First-principles data

| Crystal | Space group | Theory | Result |
|---|---|---|---|
| Ag3O6RuSr2 | C2/m, no. 12 | r²SCAN | electron occupation of the 4d subshell per silver atom 9.7; Ag 4d-band center vs. VBM (occupied states) -3.13 eV; electron occupation of the 4d subshell per ruthenium atom 5.5; Ru 4d-band center vs. VBM (occupied states) -4.27 eV; electron occupation of the 2p subshell per oxygen atom 5.1; O 2p-band center vs. VBM (occupied states) -2.98 eV |
| AgAl3Cs2F12 | R-3m, no. 166 | r²SCAN | electron occupation of the 5p subshell per cesium atom 5.9; Cs 5p-band center vs. VBM (occupied states) -6.76 eV; electron occupation of the 4d subshell per silver atom 10; Ag 4d-band center vs. VBM (occupied states) -0.53 eV; electron occupation of the 3p subshell per aluminum atom 0.5; Al 3p-band center vs. VBM (occupied states) -6.23 eV |
| Sc2IrAl8 | P4/mmm | r²SCAN | electron occupation of the 3d subshell per scandium atom 2.2; scandium 3d band centre (filled states only, Fermi level at zero) -2.16 eV; electron occupation of the 5d subshell per iridium atom 8.3; iridium 5d band centre (filled states only, Fermi level at zero) -3.89 eV; electron occupation of the 3p subshell per aluminum atom 2.2; aluminum 3p band centre (filled states only, Fermi level at zero) -3.74 eV |
| Au6CsRb3S5 | P31m, no. 157 | r²SCAN+rVV10 | electron occupation of the 5p subshell per cesium atom 6.0; Cs 5p-band center vs. VBM (occupied states) -7.86 eV; electron occupation of the 4p subshell per rubidium atom 6.0; Rb 4p-band center vs. VBM (occupied states) -10.67 eV; electron occupation of the 5d subshell per gold atom 9.6; Au 5d-band center vs. VBM (occupied states) -3.11 eV |
| Mg3Pt3Sc | Cmmm, no. 65 | r²SCAN | electron occupation of the 3d subshell per scandium atom 1.9; scandium 3d band centre (filled states only, Fermi level at zero) -2.78 eV; electron occupation of the 5d subshell per platinum atom 9.3; platinum 5d band centre (filled states only, Fermi level at zero) -3.63 eV |
| AcIrAsO | P4/nmm | r²SCAN | electron occupation of the 6d subshell per actinium atom 1.3; actinium 6d band centre (filled states only, Fermi level at zero) -4.38 eV; electron occupation of the 5f subshell per actinium atom 0.4; actinium 5f band centre (filled states only, Fermi level at zero) -3.82 eV; electron occupation of the 5d subshell per iridium atom 7.8; iridium 5d band centre (filled states only, Fermi level at zero) -3.75 eV |
| CCr4Ga2N | P-3m1, no. 164 | r²SCAN | electron occupation of the 2p subshell per carbon atom 3.3; carbon 2p band centre (filled states only, Fermi level at zero) -4.47 eV; electron occupation of the 2p subshell per nitrogen atom 4.2; nitrogen 2p band centre (filled states only, Fermi level at zero) -5.80 eV |
| Ag2HgGeF8 | P2/m | r²SCAN | electron occupation of the 4d subshell per silver atom 9.9; Ag 4d-band center vs. VBM (occupied states) -0.71 eV; electron occupation of the 5d subshell per mercury atom 9.8; Hg 5d-band center vs. VBM (occupied states) -5.64 eV; electron occupation of the 4s subshell per germanium atom 0.5; Ge 4s-band center vs. VBM (occupied states) -9.09 eV |